TiHfSbSe<sub>6</sub> in C2/m | r²SCAN+rVV10 | formation energy: -0.99 eV/atom
ScBiO4 in C2/c | PBEsol | formation energy: -1.99 eV/atom
SnFe<sub>4</sub>Y<sub>2</sub>Si<sub>3</sub> in Amm2 | PET-OMat-S (machine-learned potential) | formation energy: -0.50 eV/atom
SnGePb8 in Imm2 | revTPSS | formation energy: 0.38 eV/atom
Ga<sub>2</sub>In<sub>3</sub>P<sub>5</sub> in Imm2 | r2SCAN | formation energy: -0.42 eV/atom
Pt<sub>3</sub>SnTiSe<sub>10</sub> in P3m1 | r2SCAN (remark: doubtful: it includes the strain energy of another functional's geometry) | formation energy: -0.60 eV/atom
defect chalcopyrite In<sub>2</sub>HgTe<sub>4</sub> | PBE+D3 | formation energy: -0.24 eV/atom
PtCoCa<sub>2</sub>N in P4/mmm | PBEsol | formation energy: -0.69 eV/atom
fluorite UO<sub>2</sub> | BLYP | formation energy: -3.50 eV/atom [expt.: formation enthalpy = -270 kcal/mol (298 K)]
BaTeO<sub>6</sub>S in P2<sub>1</sub> | r2SCAN | formation energy: -1.95 eV/atom
CuPtBaSb<sub>2</sub> in P4/nmm | r2SCAN | formation energy: -0.75 eV/atom
Ti<sub>4</sub>GeB<sub>2</sub>P in P-6m2 | PBEsol | formation energy: -0.72 eV/atom